First-principles data

crystal & space group & theory & E$_{g}$ used (HSE06+SOC) [eV] \\
\hline
CuBe$_{2}$BS$_{4}$ & #31 & r²SCAN's bands fitted to HSE06's (with spin-orbit coupling) & 3.69 \\